Calculations on hollandite-type manganese dioxide with DFT-r2SCAN (remark: not the ground state) yield a unit cell volume (24 atoms) of 269.2 Å³.
Calculations on Ba₃GeS₄O (R3m) with MACE-MPA-0 (machine-learned potential) yield a conventional cell volume (hexagonal axes) of 793.2 Å³ and a number of formula units Z of 3.
Calculations on C₈H₂₄FeN₂Se₁₀Sn₄ (I4̄) with r2SCAN+rVV10 yield a unit cell volume (98 atoms) of 1479 Å³ and a volume per atom of 15.09 Å³.
Calculations on Pd₂Cu₉Au₃ (I4/mmm) with DFT-PBEsol yield a conventional cell volume of 398.4 Å³ and a number of atoms in the cell of 28.